First-principles data

When P4O7Se (space group P21/c, monoclinic) is calculated with HSE06+D3, the heat of formation is -1.61 eV per atom.
We ran r²SCAN with HSE06 band edges on interstitial Ge in orthorhombic dicalcium germanide (in the growth environment that most promotes this defect) and found that its E_f(q = +2, E_F = E_VBM) is 1.82 eV, its E_f(q = +1, E_F = E_VBM) is 1.78 eV, its E_f(q = 0, E_F = E_VBM) is 1.94 eV, its E_f(q = -1, E_F = E_VBM) is 2.30 eV and its E_f(q = -2, E_F = E_VBM) is 2.83 eV.
When La2Pd3AuSn4 (space group P-4m2, tetragonal) is calculated with r²SCAN, the density ρ is 9.14 g/cm3.
We ran HSE06 on RbBiCuBr6 (space group P1, triclinic) and found that its computed smallest direct band-gap energy E_g,dir is 1.87 eV.